In2AuPdLa (P4/nmm, no. 129)
functional: r²SCAN
energy above hull: 38 meV/atom
cohesive energy: 3.97 eV/atom
states at Fermi level: 0.59 per eV per atom
unenhanced Sommerfeld coefficient: 7.00 mJ/(mol K²)
density: 9.46 g/cm³
formation energy with spin-orbit coupling: -0.730 eV/atom

Co9Ta2Zr (R-3m, no. 166)
functional: r²SCAN
energy above hull: 57 meV/atom
cohesive energy: 5.44 eV/atom
states at Fermi level: 1.16 per eV per atom
unenhanced Sommerfeld coefficient: 32.6 mJ/(mol K²)
density: 10.67 g/cm³
formation energy with spin-orbit coupling: -0.093 eV/atom

Zn9Ir3Sr2 (C2/c, no. 15)
functional: r²SCAN
energy above hull: 43 meV/atom
cohesive energy: 3.04 eV/atom
states at Fermi level: 0.43 per eV per atom
unenhanced Sommerfeld coefficient: 14.1 mJ/(mol K²)
density: 9.01 g/cm³
formation energy with spin-orbit coupling: -0.304 eV/atom

PtCoMnV (Pmmm, no. 47)
functional: PBEsol+DMFT
electronic heat capacity coefficient γ: 34.888 mJ/(mol K²)

AlInPt4Y2, (10-10)-oriented film, about 8 Å thick, with Ni for the outermost Pt
functional: PBEsol+DMFT
electronic heat capacity coefficient γ: 21.672 mJ/(mol K²)

CoMn4Hf5 (P4/mmm, no. 123), on the lattice of Hf5Ru4Co
functional: PBEsol+DMFT
electronic heat capacity coefficient γ: 50.60 mJ/(mol K²)

GaAg5Pd2 (Pbam, no. 55)
functional: r²SCAN
energy above hull: 73 meV/atom
cohesive energy: 3.34 eV/atom
states at Fermi level: 0.30 per eV per atom
unenhanced Sommerfeld coefficient: 5.76 mJ/(mol K²)
density: 10.45 g/cm³

LaCo2 (P6/mmm), (11-20) surface, 9.7 Å film
functional: PBEsol+DMFT
electronic heat capacity coefficient γ: 40.83 mJ/(mol K²)

Ir3Te8 (R-3)
functional: GGA-PBEsol
lowest optical phonon at the zone centre (negative if imaginary): 59.20 cm⁻¹
mean linear thermal expansion coefficient at 300 K: 8.349 10⁻⁶/K
mean Grüneisen parameter at 300 K: 1.178
heat capacity at constant pressure at 300 K: 269.5 J/(mol K)
entropy at 298.15 K: 433.3 J/(mol K)

orthorhombic tin(II) sulfide (SnS) (Pnma, no. 62)
functional: r2SCAN+rVV10
isochoric heat capacity (50 K): 19.0 J/(mol K)
isochoric heat capacity (100 K): 33.8 J/(mol K)
isochoric heat capacity (200 K): 44.4 J/(mol K)
isochoric heat capacity (298 K): 47.2 J/(mol K)
isochoric heat capacity (600 K): 49.2 J/(mol K)
isochoric heat capacity (1000 K): 49.6 J/(mol K)
measured: heat capacity = 49.26 J/(mol K) (298 K)

HfGeC6 (P63mc, no. 186)
functional: r2SCAN, harmonic, at constant volume
harmonic heat capacity at 298 K by r2SCAN: 145.6 J/(mol K)

NbNiB (Cmcm)
functional: r²SCAN
vibrational entropy (50 K): 3.0 J/(mol K)
vibrational entropy (100 K): 15.3 J/(mol K)
vibrational entropy (200 K): 42.0 J/(mol K)
vibrational entropy (298 K): 63.3 J/(mol K)
vibrational entropy (600 K): 108.9 J/(mol K)
vibrational entropy (1000 K): 145.5 J/(mol K)